Formula & Space group & Theory & Result \\
\hline
Sc6GeSi2S3 & #12 & r2SCAN meta-GGA & field gradient Vzz (Ge) -3.84 ×10²¹ V/m²; field gradient's asymmetry (Ge) 0.15; quadrupole coupling size (Ge) 18.2 MHz; highest NQR line (Ge) 3.03 MHz; field gradient Vzz (Si) -1.39 ×10²¹ V/m²; field gradient's asymmetry (Si) 0.07 \\
RaMnF6 & #166 & r2SCAN+U & field gradient Vzz (Ra) 2.39 ×10²¹ V/m²; field gradient's asymmetry (Ra) 0.00; field gradient Vzz (Mn) -0.35 ×10²¹ V/m²; field gradient's asymmetry (Mn) 0.00; quadrupole coupling size (Mn) 2.76 MHz; highest NQR line (Mn) 0.827 MHz \\
Zr4AuGe & #124 & r2SCAN meta-GGA & field gradient Vzz (Zr) 6.00 ×10²¹ V/m²; field gradient's asymmetry (Zr) 0.17; quadrupole coupling size (Zr) 25.5 MHz; highest NQR line (Zr) 7.62 MHz; field gradient Vzz (Ge) 13.7 ×10²¹ V/m²; field gradient's asymmetry (Ge) 0.00 \\
BaAuAl2Sn & I4mm & r2SCAN meta-GGA & field gradient Vzz (Ba) 5.39 ×10²¹ V/m²; field gradient's asymmetry (Ba) 0.00; quadrupole coupling size (Ba) 30.7 MHz; highest NQR line (Ba) 15.4 MHz; field gradient Vzz (Al) 2.37 ×10²¹ V/m²; field gradient's asymmetry (Al) 0.12 \\
SrMnZr2N4 & Cmcm & r2SCAN meta-GGA & field gradient Vzz (Sr) -5.38 ×10²¹ V/m²; field gradient's asymmetry (Sr) 0.08; quadrupole coupling size (Sr) 39.7 MHz; highest NQR line (Sr) 6.61 MHz; field gradient Vzz (Mn) 2.36 ×10²¹ V/m²; field gradient's asymmetry (Mn) 0.97 \\
BaNi(CO3)2 & #148 & r2SCAN+U & field gradient Vzz (Ba) -4.63 ×10²¹ V/m²; field gradient's asymmetry (Ba) 0.00; quadrupole coupling size (Ba) 26.4 MHz; highest NQR line (Ba) 13.2 MHz; field gradient Vzz (Ni) 0.43 ×10²¹ V/m²; field gradient's asymmetry (Ni) 0.12 \\
HfTi2NiPd3As4 & #6 & r2SCAN meta-GGA & field gradient Vzz (Hf) -6.43 ×10²¹ V/m²; field gradient's asymmetry (Hf) 0.20; quadrupole coupling size (Hf) 524 MHz; highest NQR line (Hf) 112 MHz; field gradient Vzz (Ni) 3.43 ×10²¹ V/m²; field gradient's asymmetry (Ni) 0.15 \\
Mg8Rh2Ir & #12 & r2SCAN meta-GGA & field gradient Vzz (Rh) -1.52 ×10²¹ V/m²; field gradient's asymmetry (Rh) 0.28 \\
RbAs4F13 & #82 & r2SCAN meta-GGA & field gradient Vzz (Rb) -4.28 ×10²¹ V/m²; field gradient's asymmetry (Rb) 0.00; quadrupole coupling size (Rb) 13.8 MHz; highest NQR line (Rb) 6.91 MHz; field gradient Vzz (As) -26.9 ×10²¹ V/m²; field gradient's asymmetry (As) 0.11 \\
Mo2Se3S & P3m1 & r2SCAN+rVV10 & field gradient Vzz (S) -5.50 ×10²¹ V/m²; field gradient's asymmetry (S) 0.00; quadrupole coupling size (S) 9.23 MHz; highest NQR line (S) 4.61 MHz \\
CaMg6ZnO8 & P4/mmm & r2SCAN meta-GGA & field gradient Vzz (Ca) 3.62 ×10²¹ V/m²; field gradient's asymmetry (Ca) 0.00; quadrupole coupling size (Ca) 3.57 MHz; highest NQR line (Ca) 0.764 MHz; field gradient Vzz (Zn) -5.68 ×10²¹ V/m²; field gradient's asymmetry (Zn) 0.00 \\
Zr6RhSe2 & #189 & r2SCAN meta-GGA & field gradient Vzz (Rh) 14.3 ×10²¹ V/m²; field gradient's asymmetry (Rh) 0.00; field gradient Vzz (Se) -4.89 ×10²¹ V/m²; field gradient's asymmetry (Se) 0.00 \\